Simulation summary

1. Cs3Pb2MgBr9 [P-3m1]: DFT-HSE06 calculated least direct gap 3.58 eV, calculated band gap with spin-orbit coupling 2.70 eV, calculated least direct gap with spin-orbit coupling 2.93 eV
2. α-CdSO4 [Pmn2_1]: DFT-HSE06 calculated least direct gap 5.57 eV
3. BaZnOS [Cmcm]: DFT-r2SCAN calculated least direct gap 2.97 eV
4. SrCaMgF6 [P-31c]: DFT-HSE06 calculated least direct gap 9.06 eV, calculated band gap with spin-orbit coupling 9.06 eV
5. C2H10K4N2OPbSe4 [P-1]: DFT-HSE06 calculated least direct gap 2.23 eV, calculated band gap with spin-orbit coupling 2.19 eV, calculated least direct gap with spin-orbit coupling 2.19 eV
6. CdInPS [R3m]: DFT-HSE06 calculated least direct gap 1.58 eV, calculated band gap with spin-orbit coupling 1.54 eV
7. NaNiPaSe3 [Cmcm]: DFT-HSE06 calculated least direct gap 1.37 eV, calculated band gap with spin-orbit coupling 1.20 eV, calculated least direct gap with spin-orbit coupling 1.28 eV
8. CdZnInOF5 [Pca21]: DFT-HSE06 calculated least direct gap 3.11 eV
9. Rb12O5F2 [C2/m]: DFT-HSE06 calculated least direct gap 2.11 eV
10. K4Al2Nb11O20F [I4/mmm]: DFT-HSE06 calculated least direct gap 1.20 eV, calculated band gap with spin-orbit coupling 1.13 eV
11. Cs3K2VF9 [C2/m]: DFT-HSE06 calculated least direct gap 3.40 eV
12. Li2MgZrTe4 [P2/m]: DFT-HSE06 calculated least direct gap 0.49 eV, calculated band gap with spin-orbit coupling 0.18 eV, calculated least direct gap with spin-orbit coupling 0.18 eV